r2SCAN predicts that CsRb$_2$AsO$_4$ (I$\bar{4}$2m) has an electron band mass of 0.42 m_0.